First-principles data

With r²SCAN with HSE06 band edges, we obtain for a Ca vacancy (V_Ca) in BaCaO2 (barium calcium oxide) [Pnma] (remark: further charges may be stable) a zero-phonon line for electron capture in charge state -1 of 3.12 eV, a Franck-Condon shift dFC for capture of an electron by a center of charge -1 of 0.96 eV, an avg. phonon energy (e⁻ capture at q = -1) of 42 meV, a lower bound to the Huang-Rhys S factor for electron capture at a centre in charge state -1 of 22.8, a classical barrier for nonradiative electron capture in the -1 charge state of 1.21 eV and a peak emission energy Eem for electron capture at charge -1 (if radiative) of 2.16 eV.

With r²SCAN with HSE06 band edges, we obtain for a Se vacancy (V_Se) in Ag2PSe3 [P212121] (Wyckoff site 4a, x = 0.24, y = 0.2, z = 0.79) a 0–0 transition energy for hole capture starting from charge state -2 of 1.07 eV, a structural relaxation energy after a defect of charge -2 captures a hole of 0.35 eV, a mean energy of the phonons coupled to hole capture by a centre of charge -2 of 12 meV, a lower bound on the HR factor for hole capture at charge -2 of 28.7, a classical barrier for nonradiative hole capture in charge state -2 of 0.37 eV and a luminescence peak if a centre of charge -2 captures a hole radiatively of 0.72 eV.